DFT results

triclinic C20H18N4O15P2V4 (P-1) | r²SCAN+rVV10 | interlayer distance in the bulk crystal: 8.79 angstrom | shortest distance between atoms in adjacent layers: 2.30 angstrom